DFT results

Zr3Pd3PtAs4 [Cm] was studied in r2SCAN, where its unit cell volume equals 449.1 Å³, its number of atoms in the cell equals 22 and its volume per atom equals 20.42 Å³.
La2AlSi2 [Immm] was studied in HSE06, where its unit cell volume (Z = 2) equals 234.1 Å³.
ZrScAuGa [F-43m] was studied in PBEsol, where its unit cell volume (16 atoms) equals 302.7 Å³ and its volume per atom equals 18.92 Å³.
Within r2SCANh, Li2ZnCl4 [I-4] is found to have a unit cell volume of 318.8 Å³ and a number of atoms in the cell of 14.
PtCu2Al [I-4m2] was studied in r2SCAN, where its unit cell volume (8 atoms) equals 103.9 Å³.
Within LDA, ordered Ga2Se0.5S1.5Te [Cm] is found to have a unit cell volume (20 atoms) of 501.7 Å³.
3R-CuAlO2 was studied in r2SCAN+rVV10, where its unit cell volume (hexagonal axes, 12 atoms) equals 117.8 Å³.
Within PBE, Ti3V3Al2C4 [P3m1] is found to have a unit cell volume of 142.8 Å³ and a number of formula units Z of 1.
Within r2SCAN, Ni3Sn3Bi [Cm] is found to have a unit cell volume of 259.5 Å³, a number of formula units Z of 2 and a volume per atom of 18.54 Å³.
Ca2TiPtO6 [C2/m] was studied in PBEsol, where its unit cell volume equals 221.9 Å³ and its number of formula units Z equals 2.
Within PBEsol, Na3As [P6_3/mmc] is found to have a unit cell volume of 198.1 Å³, a number of formula units Z of 2 and a volume per atom of 24.76 Å³.
Within r2SCAN, Sr4Ti3Nb2O15 [R-3m] is found to have a unit cell volume (hexagonal axes) of 909.4 Å³ and a number of formula units Z of 3.
ordered NaLaS0.5Se1.5 [P3m1] was studied in SevenNet-0+D3(BJ) (machine-learned potential), where its unit cell volume (8 atoms) equals 218.8 Å³.
Ag2ZnF4 [Fd-3m] was studied in r2SCAN, where its unit cell volume (Z = 8) equals 848.4 Å³ and its volume per atom equals 15.15 Å³.
Zn2Mn3O8 [R-3m] was studied in PBE, where its unit cell volume (hexagonal axes) equals 418.1 Å³ and its number of formula units Z equals 3.
MgCdSSe [P3m1] was studied in PBEsol, where its unit cell volume equals 101.4 Å³, its number of formula units Z equals 1 and its volume per atom equals 25.35 Å³.